First-principles data

crystal  space group  theory  unit cell volume (Z = 2) [Å³]
LaPtGe2As  I4mm  HSE06  203.5